Simulation summary

Crystal  Symmetry  System  Method  Mean isomer shift against CaSnO3 or SnO2 [mm/s]
orthorhombic intermetallic Mg<sub>6</sub>Pd<sub>2</sub>Sn  Immm, no. 71  119Sn Mössbauer resonance  DFT-r2SCAN  1.96
tetragonal intermetallic Sr<sub>2</sub>Au<sub>3</sub>ZnSn<sub>4</sub>  P-4m2, no. 115  119Sn Mössbauer resonance  DFT-r2SCAN  2.01
tetragonal intermetallic La<sub>2</sub>Ni<sub>4</sub>ZnSn<sub>3</sub>  P-4m2, no. 115  119Sn Mössbauer resonance  DFT-r2SCAN  1.70
Mg3Pd2Sn3  Cmcm  119Sn Mössbauer spectrum  DFT-r2SCAN  1.95